DFT results

With DFT-r2SCAN, we obtain for YScO3 (P63/mmc) an energy above hull of 37 meV/atom, a cohesive energy of 7.17 eV/atom and a density of 4.47 g/cm³. When YScO3 (perovskite, Pnma) is measured, the density is 4.931 g/cm³ (from unit-cell volume).

With r2SCAN+rVV10, we obtain for hexagonal K6WAs4 (P6_3mc, hexagonal) an energy above hull of 0.0 meV/atom, a cohesive energy of 2.94 eV/atom, a density of 3.27 g/cm³ and a formation energy with spin-orbit coupling of -0.553 eV/atom.

Calculations on orthorhombic Ba2ErInS5 (Cmc2_1, orthorhombic) with r2SCAN+rVV10 (remark: 4f levels left out) yield an energy above hull of 5 meV/atom and a density of 5.03 g/cm³.

Calculations on trigonal Na2LaIrH8 (P-3m1, trigonal) with DFT-r2SCAN yield an energy above hull of 54 meV/atom, a cohesive energy of 3.15 eV/atom, a density of 4.89 g/cm³ and a formation energy with spin-orbit coupling of -0.493 eV/atom.